DFT results

With r²SCAN, we obtain for NiAlGe2 (space group P3m1) a magnetic moment of 0.00 μB/formula unit.